Calculated properties

crystal; space group; method; remark; result
TeO2; P42/ncm; r2SCAN+rVV10; -; "cell volume V 204.6 Å³; number of atoms in the cell 12; volume per atom 17.05 Å³"
SbB3N4; Pmm2; PBE+D3(BJ); -; "conventional cell volume (Z = 1) 104.9 Å³; volume per atom 13.11 Å³"
Na3Ga2Bi3 intermetallic; Cmcm; r2SCAN+rVV10; -; cell volume V (32 atoms) 914.9 Å³
NaAlAsO4F; C2/c; r2SCAN; -; "volume of the unit cell 353.8 Å³; number of formula units Z 4; volume per atom 11.06 Å³"
NaLi2Bi intermetallic; R3m; SG4; -; "cell volume (hexagonal axes, Z = 3) 303.7 Å³; volume per atom 25.31 Å³"
tantalum nitride (Ta2N3); P-4m2; PBE; -; unit-cell volume (Z = 1) 51.80 Å³
silver bismuth fluoride (AgBiF4); P4/mmm; PET-MAD-S 1.6 (machine-learned potential); -; "unit cell volume 91.04 Å³; number of formula units Z 1"
ordered Ge0.25Si0.75; P3m1; RPBE; -; "cell volume V (12 atoms) 260.2 Å³; volume per atom 21.68 Å³"
potassium sodium aluminum hydride (K3NaAlH6); P-3m1; r2SCAN; -; "volume of the unit cell 432.3 Å³; number of formula units Z 2; volume per atom 19.65 Å³"
yttrium gallium nitride (YGaN2); P3m1; SCAN; -; volume of the unit cell (Z = 2) 117.7 Å³
NiPt5Cu4Ga2 intermetallic; C2/m; PBEsol; -; "unit-cell volume 317.4 Å³; number of atoms in the cell 24"
wurtzite CdTe; P63mc; r2SCAN; -; unit cell volume (4 atoms) 139.9 Å³
CsPbF3; Amm2; PBE; -; "unit cell volume 464.2 Å³; number of formula units Z 4"
CdHfN2; I41/amd; r2SCAN; -; "unit cell volume (Z = 4) 203.0 Å³; volume per atom 12.69 Å³"
Sr3Li4Si2N6; C2/m; r2SCAN; -; "volume of the unit cell 365.4 Å³; number of atoms in the cell 30"
BeCdPb2Bi4 intermetallic; I-4; PET-OMat-S (machine-learned potential); -; "conventional cell volume 592.4 Å³; number of atoms in the cell 16"
ordered Mg0.75Hg0.25O; Cmmm; SCAN; -; "unit cell volume (16 atoms) 170.4 Å³; volume per atom 10.65 Å³"
Nb2PtAl3 intermetallic; P3m1; SevenNet-0 (machine-learned potential); doubtful: it relaxed to a cell whose proportions differ from the given one's by over 8%; unit cell volume (6 atoms) 101.6 Å³
Ni2MnGa intermetallic; Fm-3m; PBE0; -; volume of the unit cell (16 atoms) 201.1 Å³
ruthenium aluminum silicide (Ru4Al3Si); Pmmm; r2SCAN; -; "unit cell volume 103.8 Å³; number of formula units Z 1"
KFe(SeO4)2; C2/m; r2SCAN+U; -; "unit cell volume 359.8 Å³; number of atoms in the cell 24; volume per atom 14.99 Å³"
mercury aluminum chloride (HgAlCl4); P-1; r2SCAN+rVV10; -; unit cell volume (Z = 2) 317.3 Å³
ordered SnS0.5Se0.5; Pmm2; PBE; -; cell volume (4 atoms) 107.1 Å³
Cs8S2TeSe; C2/m; PBEsol; doubtful: it relaxed to a cell whose proportions differ from the given one's by over 8%; cell volume (24 atoms) 1139 Å³